crystal & symmetry & functional & remark & result \\
\hline
CuPt-ordered GaInP2 & R3m & TPSS & - & unit cell volume (hexagonal axes) 281.1 Å³; number of formula units Z 3 \\
RhVTe & F-43m & GGA-PBEsol & - & unit-cell volume (12 atoms) 223.2 Å³ \\
Al2Ga3Hf3 & Pmmm & r2SCAN+SOC & - & unit-cell volume (Z = 1) 140.8 Å³ \\
L10 AuPd & - & DFT-LDA & - & conventional cell volume (Z = 1) 30.94 Å³ \\
TaY2N3O & Immm & MACE-MPA-0 (machine-learned potential) & - & cell volume 193.0 Å³; number of atoms in the cell 14 \\
Ta2PtSe6 & C2/m & r2SCAN+D4 & - & cell volume (18 atoms) 407.0 Å³ \\
Cu3BiSe4 & I-42m & r2SCAN+D3(BJ) & - & unit cell volume 368.9 Å³; number of atoms in the cell 16 \\
Zn6S5Se & P-4m2 & Stillinger-Weber (force field) & - & volume of the conventional unit cell (12 atoms) 243.9 Å³ \\
Cr3Si-type Nb3Si & - & r2SCAN meta-GGA & - & unit cell volume 132.5 Å³; number of formula units Z 2 \\
ZnPd2Zr3 & P4mm & GGA-PBEsol & - & conventional cell volume (Z = 1) 107.7 Å³ \\
ThCr2Si2-type Ir2SmSi2 & - & r2SCAN meta-GGA & - & cell volume (Z = 2) 170.8 Å³; volume per atom 17.08 Å³ \\
MoSTe & R3m & rev-vdW-DF2 & - & volume of the unit cell (hexagonal axes, Z = 3) 191.0 Å³ \\
AlSc2 & P63/mmc & PET-MAD-S 1.6 (machine-learned potential) & - & conventional cell volume (6 atoms) 127.7 Å³ \\
Al2B5 & P63/mmc & r2SCAN meta-GGA & - & volume of the unit cell 125.9 Å³; number of atoms in the cell 14; volume per atom 8.990 Å³ \\
Na3NbO8 & I-42m & HSE06 hybrid DFT & - & unit cell volume (24 atoms) 305.1 Å³ \\
TcCs2FCl5 & I4mm & PET-MAD-S 1.6 (machine-learned potential) & - & unit cell volume (Z = 2) 524.1 Å³; volume per atom 29.12 Å³ \\
Ag2BaSiS3Se & Cm & HSE06 hybrid DFT & - & conventional cell volume 385.3 Å³; number of atoms in the cell 16 \\
Zn9Ni2Hf3 & Immm & GGA-PBEsol & - & volume of the unit cell 411.1 Å³; number of atoms in the cell 28; volume per atom 14.68 Å³ \\
In3Co & Pnma & r2SCAN meta-GGA & - & cell volume V 316.5 Å³; number of atoms in the cell 16 \\
GeSc2Se2Te2 & Imm2 & GGA-PBEsol & - & cell volume V (14 atoms) 354.8 Å³ \\
Ba2Cd(CN)6 & P-3m1 & r2SCAN meta-GGA & - & unit-cell volume (15 atoms) 288.6 Å³ \\
ZnNi15Ge4 & P4/mmm & r2SCAN meta-GGA & - & volume of the unit cell 220.6 Å³; number of formula units Z 1 \\
BiMnS2Cl & Pnma & GGA-PBEsol & not the ground state & cell volume (Z = 4) 429.2 Å³ \\
CdZnCs4Sb2H2 & Pm & PET-OMAD-S (machine-learned potential) & - & unit cell volume 358.6 Å³; number of formula units Z 1 \\
In2Ga3AlAs6 & C222 & TM & - & volume of the unit cell 582.1 Å³; number of formula units Z 2; volume per atom 24.26 Å³ \\
Hg6Mg2S5Se3 & P3m1 & r2SCAN meta-GGA & - & conventional cell volume 424.3 Å³; number of formula units Z 1 \\
Pu2C2I & C2/c & r2SCAN meta-GGA & - & unit-cell volume (20 atoms) 421.2 Å³ \\
CuCsO & Cmcm & GGA-PBE & - & unit cell volume 329.6 Å³; number of formula units Z 4; volume per atom 27.47 Å³ \\
MnRh & Pm-3m & GGA-PBEsol & - & volume of the unit cell 26.58 Å³; number of formula units Z 1; volume per atom 13.29 Å³ \\
RuTa3 & Fm-3m & OFR2 & - & volume of the unit cell 262.8 Å³; number of atoms in the cell 16 \\
Cu4IrTi & F-43m & PET-OMat-S (machine-learned potential) & - & volume of the conventional unit cell (Z = 4) 307.0 Å³ \\
bismuth sulfide & R-3c & GGA-PBEsol & - & unit-cell volume (hexagonal axes, 30 atoms) 815.0 Å³ \\